DFT results

| Crystal | Symmetry | Case | Method | Result |
|---|---|---|---|---|
| (110) monoclinic C₈H₈BF₂LiN₂O₄ surface | P2₁/m | F termination above H (out of CH₂), BO (out of BOF), F (out of NF), C, H, COH (out of COH₃), CO (out of COH) and C₂H, from the bulk band edges | HSE06 | surface electron affinity 3.29 eV |
| orthorhombic Na₅CrBr₈ | Cmmm | - | r2SCAN with spin–orbit coupling | orbital moments (spins along b, Cr) 0.016 μB; orbital moments (spins along c, Cr) 0.012 μB |
| monoclinic Mg₅CrS₆ | C2/m | - | r2SCAN shifted to the HSE06 gap | computed onset above band gap 0.12 eV; onset of direct absorption at 10 per μm 4.69 eV; direct absorption at 589 nm 0.00 per μm; efficiency of an ideal solar cell 0.5 μm thick by direct absorption 6.8 % |
| hexagonal Ca₄OCl₆ | P6₃mc | - | r²SCAN | energy above hull 0.0 meV/atom; cohesive energy 4.57 eV/atom; density 2.66 g/cm³ |
| orthorhombic Th₂Ta₂O₉ | C222₁ | - | r2SCAN with spin–orbit coupling | valence spin splitting 5 meV; conduction spin splitting 13 meV; conduction spin splitting coefficient α 0.11 eV Å |
| orthorhombic ZrGeTe₃ | Pnma | - | r²SCAN | net moment 0.00 μB/atom |
| orthorhombic HfGeSe₄ | Cmc2₁ | - | r2SCAN+rVV10 | energy above hull 47 meV/atom; cohesive energy 4.47 eV/atom; density 6.46 g/cm³; formation energy with spin-orbit coupling -0.873 eV/atom |
| hexagonal LaYIn | P6₃/mmc | - | r²SCAN | shear modulus 26.5 GPa; Young's modulus 67.0 GPa; Poisson ratio 0.26; density 6.18 g/cm³; hydrostatic bulk modulus 46.2 GPa; universal anisotropy index 0.37 |